Computed values

[the study of a defect (r²SCAN+rVV10, against HSE06's band edges)] tetragonal MgZnSn2As4 [#82], point defect F(i): defect formation enthalpy at mid-gap EF under the growth conditions most favourable to the defect = 2.09 eV, formation energy of the interstitial with the Fermi level at midgap, referenced to the pure element = -3.02 eV
[DFT-r2SCAN] orthorhombic Li5NpN4 [#71]: n-type DOS effective mass = 5.9 m0, NC (300 K) = 3.6e+20 cm⁻³, CB1–CB2 separation = 0.20 eV, effective mass (holes) = 0.97 m0, hole density-of-states effective mass = 1.1 m0, effective density of states at the valence band edge at 300 K = 2.9e+19 cm⁻³
[r²SCAN shifted to the HSE06 gap + SOC] rhombohedral FrBiSe2 [#166]: static index of refraction (electronic only) = 3.14, high-frequency dielectric constant = 9.83, n(589 nm) = 3.77, long-wavelength refractive-index anisotropy = 0.327, birefringence (λ = 589 nm) = 0.531, direct absorption onset at α = 1 μm⁻¹ = 1.48 eV
[DFT-HSE06] rhombohedral K2CdGeCl6 [#146] (remark: without LO-TO splitting): highest optical phonon frequency at Γ = 262 1/cm
[r²SCAN with HSE06 band edges] cubic ZnIn2S4 [#227], point defect N(S), at the defect's most favorable μ limit: defect formation energy of the +3 charge state for EF at the valence band edge = 1.27 eV, defect formation energy of the +2 charge state for EF at the valence band edge = 1.96 eV, defect formation energy of the -1 charge state for EF at the valence band edge = 4.06 eV
[DFT-HSE06] triclinic Ba2Te2SeS [#1], -1.2% (001) biaxial strain (remark: without LO-TO splitting): highest optical phonon frequency at Γ = 310 1/cm
[DFT-r2SCAN] triclinic Pb4GeS5 [#1], non-spin-polarized: mean atomic volume = 26.3 A^3/atom
[HSE06 + SOC] gallium antimonide/In0.25Al0.75As0.5625Sb0.4375 heterojunction, coherently strained to (001)-oriented GaSb: ΔEc (In0.25Al0.75As0.5625Sb0.4375 relative to GaSb) = 0.188 eV, ΔEv (GaSb relative to In0.25Al0.75As0.5625Sb0.4375) = 0.545 eV, theoretical Eg(GaSb) = 0.589 eV, theoretical Eg(In0.25Al0.75As0.5625Sb0.4375) = 1.32 eV
[r²SCAN with HSE06 band edges] rhombohedral Sr7Zr(BO3)6 [#148], point defect O(i) (remark: further charges may be stable): no-phonon line energy for electron trapping by the defect in charge state -1 = 3.18 eV, Franck–Condon relaxation energy on electron trapping by the -1 charge state = 2.02 eV, PL peak position for radiative electron capture by the -1 charge state = 1.16 eV, spectral width of the emission at T = 300 K (e⁻ capture, initial q = -1) = 0.94 eV
[DFT-r2SCAN] tetragonal Ca2ScMgO [#123]: shortest Sc–O bond length = 2.11 angstrom, shortest Ca–O bond length = 2.59 angstrom, shortest Ca–Mg bond length = 3.34 angstrom
[r²SCAN+rVV10] Fm-3m Pt(100) on Pm-3m PbTiO3(100): closest atomic contact across the interface = 2.12 angstrom, interface dipole = 1.61 eV
[DFT-r2SCAN] trigonal MgTi2N [#164] (remark: the magnetic order is undecided): net magnetization = 0.02 Bohr magnetons per atom